First-principles data

r2SCAN+U gives Sr3LaMn2W2O12 (P21) a 5d-projected electron count per W site in the occupied bands of 3.1, a centroid of the occupied W 5d PDOS (E$_{VBM}$ = 0) of -6.33 eV, a 2p-projected electron count per O site in the occupied bands of 5.1 and a centroid of the occupied O 2p PDOS (E$_{VBM}$ = 0) of -4.73 eV.

DFT (r2SCAN) predicts that La$_{2}$AuSn (P2$_{1}$/m) has a 5d-projected electron count per La site in the occupied bands of 2.1, a mean energy of the filled lanthanum 5d states measured from the Fermi level of -2.00 eV, a 4f-projected electron count per La site in the occupied bands of 0.1, a mean energy of the filled lanthanum 4f states measured from the Fermi level of -1.63 eV, a 5d-projected electron count per Au site in the occupied bands of 9.5 and a mean energy of the filled gold 5d states measured from the Fermi level of -4.91 eV.

r2SCAN+rVV10 gives Sr6PtP2N (P21/c) a 5d-projected electron count per Pt site in the occupied bands of 9.6, a centroid of the occupied Pt 5d PDOS (E$_{VBM}$ = 0) of -2.98 eV, a 3p-projected electron count per P site in the occupied bands of 4.8, a centroid of the occupied P 3p PDOS (E$_{VBM}$ = 0) of -2.19 eV, a 2p-projected electron count per N site in the occupied bands of 4.8 and a centroid of the occupied N 2p PDOS (E$_{VBM}$ = 0) of -1.96 eV.

DFT (r2SCAN) gives RaTiF$_{6}$ (R$\bar{3}$m) a 3d-projected electron count per Ti site in the occupied bands of 1.7, a centroid of the occupied Ti 3d PDOS (E$_{VBM}$ = 0) of -2.71 eV, a 2p-projected electron count per F site in the occupied bands of 5.6 and a centroid of the occupied F 2p PDOS (E$_{VBM}$ = 0) of -1.54 eV.

DFT (r2SCAN) gives Ag$_{3}$(PO$_{4}$)$_{2}$ (P1) a 4d-projected electron count per Ag site in the occupied bands of 9.5, a centroid of the occupied Ag 4d PDOS (E$_{VBM}$ = 0) of -2.83 eV, a 3p-projected electron count per P site in the occupied bands of 1.1, a centroid of the occupied P 3p PDOS (E$_{VBM}$ = 0) of -5.46 eV, a 2p-projected electron count per O site in the occupied bands of 5.0 and a centroid of the occupied O 2p PDOS (E$_{VBM}$ = 0) of -3.55 eV.

DFT (r2SCAN) predicts that B2 YIr (Pm-3m) has a 4d-projected electron count per Y site in the occupied bands of 2.1, a mean energy of the filled yttrium 4d states measured from the Fermi level of -2.95 eV, a 5d-projected electron count per Ir site in the occupied bands of 8.1 and a mean energy of the filled iridium 5d states measured from the Fermi level of -2.63 eV.